First-principles data

Task: estimate the r²SCAN+rVV10 result for RbI3 (space group Pnma).
Answer: volume of the conventional unit cell 685.4 Å³, number of formula units Z 4 and volume per atom 42.84 Å³